Computed values

LaMgSi₂ [I4₁/amd] was studied in DFT-r2SCAN, where its unit cell volume equals 692.8 Å³, its number of formula units Z equals 8 and its volume per atom equals 21.65 Å³.
BeCl₂ (beryllium chloride) [P4̄m2] was studied in r2SCAN+rVV10, where its unit cell volume equals 58.20 Å³ and its number of formula units Z equals 1.
VWGe₄ [C2/m] was studied in DFT-r2SCAN, where its cell volume equals 177.2 Å³ and its number of atoms in the cell equals 12.
Within DFT-r2SCAN, Cu₂Au₅Ga₂ [C2/m] is found to have a unit cell volume (Z = 2) of 292.9 Å³.